Simulation summary

When ordered Ta0.5Nb0.5As0.25P1.75 in P1, #1 is calculated with DFT-PBEsol, the formation energy is -0.76 eV per atom.
We ran DFT-r2SCAN on La3CoGaS7 in P63 and found that its bulk over shear modulus is 2.14, its longitudinal sound speed is 4.49 km/s, its transverse sound speed is 2.41 km/s, its mean sound speed is 2.69 km/s, its Debye temperature is 282 K and its minimum lattice thermal conductivity is 0.64 W/(m K).
We ran HISS on C1 Sn1 Y3 in Pm-3m, #221 and found that its computed band gap is 0.00 eV.
When Na2MnCr2Se6 in C2/m (at 300 K) is calculated with DFT-r2SCAN, the frequency below which heat is carried in 100 nm grains (50%) is 75 cm-1 and the frequency below which heat is carried in 100 nm grains (90%) is 163 cm-1.